1. tetragonal AgFeS2 (silver iron sulfide) [I-4]: HISS unit-cell volume 342.2 Å³, number of formula units Z 4
2. HfSiC2 [P3m1]: RPBE unit-cell volume 108.7 Å³, number of formula units Z 2